Calculated properties

Within r²SCAN+rVV10, C12H6Cl2N4O5 in P-1 is found to have a calculated least direct gap of 2.29 eV.
SnTl4Te3 in I4/mcm was studied in HSE06, where its calculated least direct gap equals 0.22 eV, its calculated band gap with spin-orbit coupling equals 0.06 eV and its calculated least direct gap with spin-orbit coupling equals 0.06 eV.